First-principles data

DFT-r2SCAN predicts that Sr4CaSi2 (space group Pmc21) has a unit cell volume of 1970 Å³, a number of formula units Z of 8 and a volume per atom of 35.17 Å³.